First-principles data

Compound & Symmetry & System & Theory & Remark & Result \\
\hline
amorphous ZrO$_2$ with an In$_3$Ni metal gate & - & - & DFT-r2SCAN & a learned potential made the glass & electrode work function (WF) after interface cleavage 4.031 eV; work of adhesion W$_{ad}$ for rigid separation 0.475 J m-2 \\
Pm-3m ScPd3(111) on R-3 CaPtF6(01-12) & - & - & r2SCAN+rVV10 with HSE06 band edges & this method failed a lab check: a barrier's change between two metals on one substrate & Schottky barrier height for electrons 1.52 eV; Schottky barrier height for holes 3.12 eV \\
K2SrSnTe4 & I-42m & - & DFT-r2SCAN & - & length of lattice vector a 8.583 Å; c-axis length 8.073 Å; crystallographic density D$_x$ 4.439 g/cm³; average nearest-neighbor distance ⟨d$_{NN}$⟩ 3.036 Å; smallest first-neighbour distance of potassium 3.538 Å; longest K–X distance (X = first-shell neighbor) 4.291 Å \\
monoclinic NiFeCrO$_4$ & P2$_1$ & - & r2SCAN+U & - & c-axis electron effective mass 4.3 m₀; electron effective mass along b 6.2 m₀ \\
trigonal Ta$_2$CuCS$_2$ & P3m1 & - & DFT-r2SCAN & - & V/N 14.6 A^3/atom \\
B2 TiRu & - & 600 K & DFT-r2SCAN & - & upper cut-off frequency enclosing 50% of the integrated spectral thermal conductivity κ(ω) 166 1/cm; upper cut-off frequency enclosing 90% of the integrated spectral thermal conductivity κ(ω) 261 1/cm \\
monoclinic K$_3$InCl$_6$ & P2$_1$/c & - & r2SCAN+rVV10 & - & dE_g/dP 55.5 meV/GPa; theoretical volumetric deformation potential of the energy gap -1.20 eV; theoretical a$_V$ (lowest direct gap) -1.20 eV; K 21.5 GPa \\
amorphous Si28Sr26Al23Zr23 oxide & - & - & r2SCAN+rVV10 & a learned potential made the glass & minimum thermal conductivity at 300 K (Cahill-Pohl model) 0.94 W/mK; high-temperature limit of the Cahill-Pohl minimum thermal conductivity 1.1 W/mK; longitudinal sound velocity 5.32 km/s; shear wave speed 2.88 km/s \\
cubic Ra$_2$YRuO$_6$ & Fm$\bar{3}$m & - & DFT-HSE06 & - & theoretical minimum direct energy gap 2.32 eV \\
monoclinic Ho$_2$Mo$_2$C$_3$ & C2/m & - & DFT-r2SCAN & - & product of resistivity and electron mean free path along the least favourable axis 42.6 ×10⁻¹⁶ Ω m² \\
ordered Hf$_{0.5}$Zr$_{0.5}$O$_2$ & Pc & complex of a Ga atom occupying a Hf lattice site and a Ti atom occupying a Hf lattice site, ordered alloy structure & DFT-HSE06 & some electrons of Ga_Hf–Ti_Hf(-4) may be the host's own; the host may rearrange around Ga_Hf–Ti_Hf(-4) & transition level ε(4-/3-) measured from the VBM 5.54 eV; transition level ε(4-/3-) measured down from the CBM 0.05 eV \\
trigonal Ba$_6$P$_3$Br$_2$Cl & P$\bar{3}$m1 & - & r2SCAN+rVV10 & - & E$_{form}$ -1.90 eV/atom \\
monoclinic Rb$_2$InNpBr$_6$ & P2$_1$/c & - & r2SCAN+U & - & distance to the convex hull 32 meV/atom; crystallographic density D$_x$ 4.22 g/cm³ \\
tetragonal Ti$_2$Pt$_2$AlSb & I$\bar{4}$2d & - & DFT-r2SCAN & - & NLO coefficient d$_{powder}$ 62.5 pm/V; largest nonlinear optical coefficient d with fundamental and second harmonic polarised in the same direction 85.4 pm/V; Miller's delta 0.012 pm/V \\
tetragonal Fe$_3$PtNi$_{12}$ & P4/mmm & - & vdW-DF-cx & - & theoretical E$_g$ 0.00 eV \\
orthorhombic BaCa$_4$Bi$_2$O$_2$ & Pmm2 & - & DFT-r2SCAN & - & V/N 26.4 A^3/atom \\